DFT results

PET-MAD-S 1.6 (machine-learned potential) predicts that LaIr2In2 [I4/mmm] has a unit cell volume (Z = 2) of 220.3 Å³. MS-PBEl gives cubic barium stannate a unit cell volume of 72.20 Å³, a number of atoms in the cell of 5 and a volume per atom of 14.44 Å³.